{"formula": "MnNi6Ge4Si2", "sg": "P6/mmm, No. 191", "xc": "PET-OMat, harmonic, on a structure that the potential relaxed and DFT didn't", "ratio of the lowest phonon gap's upper edge to its lower (1 if there is no gap) by a learned potential": 1.19, "zero-point energy by a learned potential [meV per atom]": 34.3, "vibrational entropy at 298 K by a learned potential [J/(mol K)]": 415}
{"formula": "HfVH3", "sg": "P4/nmm, No. 129", "case": "element: H", "xc": "PET-OMat, harmonic (on a structure that the potential relaxed and DFT didn't)", "ratio of the lowest phonon gap's upper edge to its lower (1 if there is no gap) by a learned potential": 2.93, "zero-point energy by a learned potential [meV per atom]": 151.0, "vibrational entropy at 298 K by a learned potential [J/(mol K)]": 65.5, "harmonic heat capacity at 298 K by a learned potential [J/(mol K)]": 53.5, "mean frequency of H's vibrations by a learned potential [cm⁻¹]": 1225}